DFT results

| Formula | Space group | Functional | Result |
|---|---|---|---|
| magnesium titanate (MgTiO3) | No. 99 | rev-vdW-DF2 | conventional cell volume (5 atoms) 62.30 Å³; volume per atom 12.46 Å³ |
| Ba2MgCdGa6 | No. 21 | OFR2 | conventional cell volume (20 atoms) 457.5 Å³ |
| Na2H11PO8 | No. 31 | r²SCAN+D3(BJ)-ATM | conventional cell volume (Z = 2) 408.1 Å³; volume per atom 9.275 Å³ |
| CaLu2Cu3Si3 | No. 187 | DFT-r2SCAN | conventional cell volume 164.0 Å³; number of formula units Z 1 |
| La2ZnAs4 | No. 119 | DFT-r2SCAN | conventional cell volume (14 atoms) 334.9 Å³ |
| delafossite LuAgO2 | - | DFT (LDA) | conventional cell volume (hexagonal axes) 178.1 Å³; number of atoms in the cell 12 |
| Ti4IrPd | P4/mmm | DFT-r2SCAN | conventional cell volume (Z = 1) 93.54 Å³; volume per atom 15.59 Å³ |
| Pd3Au2Sn3 | No. 166 | DFT-HSE06 | conventional cell volume (hexagonal axes) 446.9 Å³; number of formula units Z 3 |
| NaLi2BiBr6 | No. 148 | PBEsol+D3 | conventional cell volume (hexagonal axes, Z = 3) 809.8 Å³ |
| ordered Cd0.5Hg0.5Cl2 | No. 115 | PET-OMat-S+D3(BJ) (machine-learned potential) | conventional cell volume 157.7 Å³; number of atoms in the cell 6 |
| RbK3H4 | No. 221 | DFT-PBEsol | conventional cell volume 184.9 Å³; number of formula units Z 1 |
| rock-salt NaCl | Fm-3m | DFT-PBEsol | conventional cell volume (Z = 4) 176.4 Å³; volume per atom 22.05 Å³ |
| 3R-tungsten disulfide | No. 160 | PET-OMat-S+D3(BJ) (machine-learned potential) | conventional cell volume (hexagonal axes) 158.6 Å³; number of formula units Z 3 |
| AgCu3Mn4O12 | Im-3 | r²SCAN+U | conventional cell volume (Z = 2) 374.4 Å³ |
| Cu3Zn4 | No. 217 | DFT-r2SCAN | conventional cell volume 752.6 Å³; number of formula units Z 8; volume per atom 13.44 Å³ |
| In3PAs2 | No. 156 | PET-OMat-S (machine-learned potential) | conventional cell volume (Z = 1) 171.4 Å³ |